DFT results

formula  symmetry  functional  result  expt.
monoclinic IrNiSr₂O₆  C2/m  PBE+U  theoretical density 6.86 g/cc  -
monoclinic Hf₃Ca₂O₈  Pm  r2SCAN  theoretical density 7.42 g/cc; cohesive energy 7.18 eV atom⁻¹  -
tetragonal NaBS₂O₈  P4̄  r2SCAN  theoretical density 2.61 g/cc; E_hull (compound itself excluded from the hull) 67 meV/atom; cohesive energy 4.69 eV atom⁻¹  -
NaLiGeS3  P21  r2SCAN+rVV10  theoretical density 2.48 g/cc; cohesive energy 3.67 eV atom⁻¹  -
B1 PuS  -  PBE  theoretical density 10.30 g/cc; cohesive energy 5.01 eV atom⁻¹; density of states at the Fermi energy 1.63 per eV per atom  density = 10.6 g/cm³ (NaCl type, from X-ray cell)
orthorhombic GaNi₂Mn₃  Pmmm  r2SCAN  theoretical density 7.49 g/cc; E_hull (compound itself excluded from the hull) 26 meV/atom; cohesive energy 3.90 eV atom⁻¹; density of states at the Fermi energy 0.47 per eV per atom  -
hexagonal Be₃Sc₂LiSi₃  P6₃/mcm  r2SCAN  theoretical density 2.64 g/cc; cohesive energy 4.27 eV atom⁻¹; density of states at the Fermi energy 0.40 per eV per atom  -
tetragonal PdTaRbAs₂  I4̄m2  r2SCAN+rVV10  theoretical density 7.15 g/cc; E_hull (compound itself excluded from the hull) -7 meV/atom; cohesive energy 4.56 eV atom⁻¹; density of states at the Fermi energy 0.16 per eV per atom  -